Within r²SCAN+rVV10, Hg2GeTe4 (Pmn21, No. 31) is found to have a volume of the conventional unit cell of 465.6 Å³, a number of atoms in the cell of 14 and a volume per atom of 33.26 Å³.
Within MACE-MPA-0 (machine-learned potential), RuIrSi4 (R-3m, No. 166) (remark: doubtful: it relaxed to a cell whose proportions differ from the given one's by over 8%) is found to have a volume of the conventional unit cell (hexagonal axes, Z = 3) of 279.3 Å³ and a volume per atom of 15.52 Å³.
Within PET-MAD-S 1.6 (machine-learned potential), ordered Ge0.7Sn0.3 (Imm2, No. 44) is found to have a volume of the conventional unit cell of 532.1 Å³ and a number of atoms in the cell of 20.
Within r²SCAN, Zr3Ta3N (Fd-3m, No. 227) is found to have a volume of the conventional unit cell (Z = 16) of 2012 Å³.
Within MACE-MPA-0 (machine-learned potential), fluorite-type SiO2 (Fm-3m) is found to have a volume of the conventional unit cell of 95.46 Å³ and a number of formula units Z of 4.
K9Hg5TlTe5 (P1, No. 1) was studied in r²SCAN+rVV10, where its volume of the conventional unit cell (20 atoms) equals 696.8 Å³ and its volume per atom equals 34.84 Å³.
Within r²SCAN, MgNiPd2 (P4/mmm) is found to have a volume of the conventional unit cell (4 atoms) of 56.08 Å³.
K3Zn3As2P (Cmcm) was studied in r²SCAN, where its volume of the conventional unit cell (36 atoms) equals 917.6 Å³.